Calculated properties

| crystal | symmetry | case | theory | first-shell Hf bond distance (max.) [angstrom] | avg. transverse strain εT [%] |
|---|---|---|---|---|---|
| ordered Hf0.5Ti0.5SiO4 | C222 | -2.25% strain applied along the [010] axis | r2SCAN | 2.095 | 0.728 |